Within r2SCAN, SnSrTeO₆ [#149] is found to have a lowest zone-center optical phonon frequency (negative if imaginary) of 127.5 cm⁻¹, an orientationally averaged electronic relative permittivity εr,∞ of 3.228, a long-wavelength refractive index n∞ averaged over polarisation directions of 1.797 and a refractive index difference ne − no of -0.163.
BiZnTi [#139] (+5.4% shear deformation between [110] and [001]) was studied in PBEsol, where its lowest zone-center optical phonon frequency (negative if imaginary) equals 66.51 cm⁻¹.